Calculated properties

compound; space group; system; functional; remark; result
hexagonal Cu3BrCl3; P63/m; -; r²SCAN+U+rVV10; -; "nearest neighbours (Cu–Cl) 2.25 Å; nearest neighbours (Cu–Br) 2.40 Å"
monoclinic La2Ti2O7; -; -; r²SCAN+SOC; -; "valence spin splitting 2 meV; conduction spin splitting 0.00 meV"
orthorhombic intermetallic Pt6CuAl5; Immm; -; r²SCAN; -; "absorption of a small sphere in water (400 to 700 nm) 17 μm²/μm³; absorption of a small sphere in water (700 to 1350 nm) 7.0 μm²/μm³"
trigonal ordered In0.5Ga0.5S0.5Te0.5; P-3m1; 2D sheet, 3-layer slab; rVV10; -; cleavage energy 0.35 J/m2
orthorhombic calcium indium arsenide Ca3In2As4; Pnnm; arsenic-on-indium antisite defect, under the most favorable growth conditions for the defect; r²SCAN+rVV10 with HSE06 band edges; further charges may be stable; "formation energy with Fermi level at valence band top (charge +2) 1.20 eV; formation energy with Fermi level at valence band top (charge +1) 1.04 eV; formation energy with Fermi level at valence band top (charge 0) 1.09 eV; formation energy with Fermi level at valence band top (charge -1) 2.03 eV; formation energy with Fermi level at valence band top (charge -2) 2.81 eV"
orthorhombic magnesium boride MgB4; Pnma; -; r²SCAN; -; bulk modulus 165 GPa
CsInTe2; C2/c; -; vdW-DF3-opt2; -; formation energy -0.72 eV/atom
PdNi3Si4; Amm2; -1% biaxial strain in the (100) plane; GGA-PBEsol; -; resistivity at 300 K 11.7 μΩ cm
CaMg2SbN; P4/mmm; -; r²SCAN shifted to the HSE06 gap; -; "calculated onset above band gap 0.02 eV; onset of direct absorption at 10 per μm 1.53 eV; direct absorption at 589 nm 14 per μm; efficiency of an ideal solar cell 0.5 μm thick by direct absorption 22.1 %"
rhombohedral ordered Sn0.5Ge0.25Si0.25; R3m; -; PET-OMAD-S (machine-learned potential); -; "elastic constant C44 24.84 GPa; Poisson's ratio (Hill average) 0.280; Vickers hardness (empirical estimate) 4.204 GPa; longitudinal speed of sound in a polycrystal 4.243 km/s; transverse speed of sound in a polycrystal 2.344 km/s; elastic Debye temperature 257.0 K"
tetragonal intermetallic Sr2AgSn5; I4mm; -; r²SCAN; -; "nearest neighbours (Ag–Sn) 2.84 Å; nearest neighbours (Sn–Sn) 3.06 Å; nearest neighbours (Sr–Sn) 3.39 Å"
tetragonal intermetallic PtNiAl2; I-4m2; neutral vacant nickel site, 36-atom host supercell; r²SCAN; -; "mean outward shift of the defect site's first shell of neighbours -0.017 Å; largest shift of a host atom 0.088 Å"
weberite-type Ag2ZnAlF7; -; positive charge carriers (holes); HSE06+SOC; The holes are so heavy that they may hop rather than move in bands, which the calculation assumes; "Seebeck coefficient at 900 K (doping 1e+18 per cm³) 852 μV/K; Seebeck coefficient at 900 K (doping 1e+19 per cm³) 653 μV/K; Seebeck coefficient at 900 K (doping 1e+20 per cm³) 455 μV/K; Seebeck coefficient at 900 K (doping 1e+21 per cm³) 254 μV/K"
Cu2HgSnSe3S; Cm; La on Hg's site; r²SCAN with HSE06 band edges; -; "transition level above valence band (+1/0) 0.40 eV; transition level below conduction band (+1/0) 0.01 eV"
triclinic C18H20Au2N8; P-1; -; HSE; -; "calculated least direct gap 3.82 eV; calculated band gap with spin-orbit coupling 3.72 eV; calculated least direct gap with spin-orbit coupling 3.72 eV"
tetragonal ordered Co3Ge0.5Si0.5; P4/mmm; -; r²SCAN; -; mean interband ε2 from 800 to 2500 nm 12
monoclinic ordered Cs2Cd0.5Zn0.5Pb; C2/m; -; r²SCAN; -; "electron mass (along b) 0.37 m_e; electron mass (at 2° from the normal to the bc plane) 0.45 m_e; electron mass (at 2° from c) 0.58 m_e"
NbCoSn; F-43m; -; r²SCAN; signs depend on the cell's orientation; second-harmonic coefficient (d14) 118 pm/V
tetragonal lanthanum platinum antimonide La5Pt2Sb; I4/mcm; -; r²SCAN; -; "electrons per atom (filled shells, La 5d) 2.1; band centre from the Fermi level (filled shells, La 5d) -2.02 eV; electrons per atom (filled shells, La 4f) 0.2; band centre from the Fermi level (filled shells, La 4f) -1.92 eV; electrons per atom (filled shells, Pt 5d) 8.8; band centre from the Fermi level (filled shells, Pt 5d) -3.59 eV"
Ti2ZnSn; I4/mmm; -; r²SCAN; -; "reflectance (450 nm) 45 %; reflectance (550 nm) 48 %; reflectance (633 nm) 50 %; reflectance (650 nm) 50 %"
Cu2Ti3O8; C2/m; -; r²SCAN; -; "energy above hull 92 meV/atom; cohesive energy 5.88 eV/atom; density 4.70 g/cm³"
triclinic C13H11Cl2CuN3OS; P-1; -; r²SCAN+rVV10; -; "nearest neighbours (Cu–N) 2.04 Å; nearest neighbours (Cu–Cl) 2.21 Å"
hexagonal YScSi4CN6; P63mc; -; r²SCAN; -; "electrons per atom (filled shells, C 2p) 3.9; band centre from the valence band top (filled shells, C 2p) -3.34 eV; electrons per atom (filled shells, N 2p) 4.4; band centre from the valence band top (filled shells, N 2p) -3.02 eV"
tetragonal CsClF; I4/mmm; -; r²SCAN; -; lowest optical phonon at the zone centre (negative if imaginary) 33.79 cm⁻¹